Y3Sn (space group Pm-3m) by DFT (r2SCAN) => formation energy from the elements -0.5 eV per atom
Sc3MnC4 (space group Immm) by DFT (r2SCAN) => formation energy from the elements -0.6 eV per atom